Simulation summary

HSE06 + SOC gives valence-band holes in TlBF$_{4}$ (thallium tetrafluoroborate) [Pnma, orthorhombic] (remark: The holes are so heavy that they may hop rather than move in bands, which the calculation assumes) a Seebeck coefficient S at room temperature and doping concentration 1e+18 cm⁻³ of 749 μV/K, a Seebeck coefficient S at room temperature and doping concentration 1e+19 cm⁻³ of 551 μV/K, a Seebeck coefficient S at room temperature and doping concentration 1e+20 cm⁻³ of 354 μV/K and a Seebeck coefficient S at room temperature and doping concentration 1e+21 cm⁻³ of 170 μV/K.